Computed values

DFT-PBEsol gives cubic NiMo2 (Fm-3m) a conventional cell volume (Z = 4) of 183.5 Å³.

PET-OMat-S (machine-learned potential) gives monoclinic CsYMg8 (C2/m) a conventional cell volume (Z = 2) of 599.9 Å³.

DFT (LDA) gives tetragonal Sr2TiTaO6 (P4/mmm) a cell volume (10 atoms) of 120.9 Å³.

PET-OMat-S (machine-learned potential) gives tetragonal Sn5C3Ge2 (I-4m2) a unit-cell volume of 423.3 Å³ and a number of atoms in the cell of 20.

DFT-PBEsol gives Sr2GaPN4 (P4mm) a volume of the conventional unit cell (8 atoms) of 105.3 Å³ and a volume per atom of 13.16 Å³.

DFT-PBEsol gives cubic Nb3Ni2Si (Fd-3m) a unit-cell volume of 1362 Å³, a number of formula units Z of 16 and a volume per atom of 14.19 Å³.

rigid-ion Morse (force field) gives monoclinic Zr2GeSiO8 (Pm) a unit cell volume of 129.9 Å³ and a number of formula units Z of 1.

revTPSS predicts that hexagonal TaRu3 (P-6m2) has a conventional cell volume of 57.80 Å³ and a number of atoms in the cell of 4.

PET-OMAD-S+D3(BJ) (machine-learned potential) predicts that rhombohedral BeZn4SeTe4 (R3m) has a cell volume V (hexagonal axes, Z = 3) of 743.7 Å³ and a volume per atom of 24.79 Å³.

DFT-r2SCAN predicts that monoclinic LaYIO6Cl (P2/c) has a unit cell volume of 308.4 Å³ and a number of atoms in the cell of 20.

DFT-PBE gives rhombohedral LiBiO3 (R-3c) a volume of the unit cell (hexagonal axes) of 372.1 Å³ and a number of atoms in the cell of 30.

optB88-vdW predicts that tetragonal WPt4Al3 (P4/mmm) has a volume of the conventional unit cell of 119.4 Å³ and a number of atoms in the cell of 8.